According to PBEsol, TiAgRhRu (#216) has a lowest zone-center optical phonon frequency (negative if imaginary) of 136.7 cm⁻¹.
At the PBE level, ordered AlSb0.25As0.75 (#121) shows a lowest zone-center optical phonon frequency (negative if imaginary) of 87.80 cm⁻¹.
At the LDA level, Ga2PtLi (#225) shows a lowest zone-center optical phonon frequency (negative if imaginary) of 140.9 cm⁻¹.
At the r2SCAN level, Ta3Al5 (P4/mmm) shows a lowest zone-center optical phonon frequency (negative if imaginary) of 96.28 cm⁻¹.